DFT results

1. cubic MgZrIrGa in F4̄3m, #216: r2SCAN volume of the conventional unit cell 271.4 Å³, number of atoms in the cell 16, volume per atom 16.96 Å³
2. cubic AmS in Fm3̄m, #225: r2SCAN unit-cell volume (Z = 4) 193.9 Å³
3. tetragonal WPdNi₂ in I4̄m2, #119: r2SCAN volume of the unit cell 101.5 Å³, number of formula units Z 2
4. BeCN2 in I-42d: r²SCAN+D4 volume of the unit cell 297.4 Å³, number of atoms in the cell 32
5. orthorhombic Lu₂Sc₂S₄BrCl₃ in Fmm2, #42: r²SCAN+D3(BJ) unit cell volume (48 atoms) 1190 Å³
6. ThNI in P4/nmm: optB86b-vdW conventional cell volume 155.3 Å³, number of atoms in the cell 6, volume per atom 25.88 Å³
7. cubic ErRu₂In in Fm3̄m, #225: r2SCAN unit cell volume 280.0 Å³, number of formula units Z 4
8. rhombohedral YAsO₃ in R3m, #160: HSE06 unit cell volume (hexagonal axes, Z = 3) 260.9 Å³, volume per atom 17.40 Å³
9. tetragonal PbZnTe₂ in I4̄2d, #122: HSE06 volume of the conventional unit cell (16 atoms) 595.2 Å³, volume per atom 37.20 Å³
10. tetragonal Ti₅MoCo₄ in P4/mmm, #123: r²SCAN+rVV10 unit-cell volume (10 atoms) 133.3 Å³, volume per atom 13.33 Å³
11. LaOs4B4 in P42/n: r2SCAN volume of the unit cell (18 atoms) 232.6 Å³
12. tetragonal HfWS₅ in I4mm, #107: AM05 conventional cell volume 473.2 Å³, number of formula units Z 2, volume per atom 33.80 Å³
13. B1 CsF: PBE cell volume V 227.9 Å³, number of atoms in the cell 8, volume per atom 28.49 Å³
14. orthorhombic RbZnCrF₆ in Imma, #74: PBE+U volume of the conventional unit cell (36 atoms) 576.7 Å³, volume per atom 16.02 Å³
15. Fe7NiN2 in I4/mmm: HSE06 unit cell volume (Z = 2) 223.9 Å³
16. LiNbO3-type MgTiO₃ in R3c, #161: PBEsol cell volume V (hexagonal axes) 304.8 Å³, number of formula units Z 6
17. orthorhombic TmZr₂Pb in Cmcm, #63: r2SCAN cell volume 409.9 Å³, number of atoms in the cell 16, volume per atom 25.62 Å³
18. tetragonal Bi₂O₃ in P4₂/n, #86: r2SCAN volume of the conventional unit cell 341.2 Å³, number of atoms in the cell 20
19. orthorhombic Li₂Sb in Cmcm, #63: r²SCAN+rVV10 volume of the conventional unit cell (24 atoms) 472.1 Å³
20. orthorhombic Y₄CuTe₃ in Cmmm, #65: r²SCAN+rVV10 conventional cell volume (16 atoms) 445.9 Å³
21. AuLiBrI in P3m1: PBE+D3 unit cell volume (12 atoms) 326.0 Å³
22. PbLa3I3 in I4132: r2SCAN unit-cell volume 2227 Å³, number of formula units Z 8, volume per atom 39.77 Å³
23. chalcopyrite ZnGeN₂: r2SCAN conventional cell volume (16 atoms) 182.1 Å³, volume per atom 11.38 Å³
24. monoclinic Zn₄S₃Se in Pm, #6: Stillinger-Weber (force field) volume of the conventional unit cell 165.9 Å³, number of formula units Z 1